DFT results

Within DFT (r2SCAN), trigonal Fe2 Nb1 Se9 Sr3 (space group P-3m1) (remark: doubtful) is found to have a conventional cell volume of 374.0 Å³ and a number of formula units Z of 1.

monoclinic Ag1 Au2 Na1 Se2 (space group C2/m) was studied in DFT (r2SCAN), where its unit cell volume (Z = 2) equals 319.8 Å³ and its volume per atom equals 26.65 Å³.

monoclinic Se1 Sn2 Te1 (space group C2/m) was studied in DFT-PBEsol, where its volume of the unit cell equals 228.6 Å³, its number of formula units Z equals 2 and its volume per atom equals 28.58 Å³.

Within BLYP, hexagonal TaB2 is found to have a unit-cell volume (Z = 1) of 28.62 Å³ and a volume per atom of 9.541 Å³.

Within r2SCAN+rVV10, Tl4HgPdSe4 (space group I-4) is found to have a volume of the conventional unit cell (Z = 2) of 563.4 Å³.

orthorhombic O2 V1 (space group Cmcm) was studied in SevenNet-0 (machine-learned potential), where its unit-cell volume equals 304.7 Å³ and its number of atoms in the cell equals 24.

orthorhombic Co2 Mo3 Pt2 Ta1 (space group Fmm2) was studied in DFT-PBEsol, where its conventional cell volume equals 449.2 Å³ and its number of atoms in the cell equals 32.

B11 TiAg (space group P4/nmm) was studied in DFT (r2SCAN), where its unit cell volume equals 68.80 Å³, its number of atoms in the cell equals 4 and its volume per atom equals 17.20 Å³.